Simulation summary

1. Ni2CuZn3 in P4/mmm, (100) surface, ending in 3 Zn over Ni2Cu: r2SCAN E_vac − E_F 3.64 eV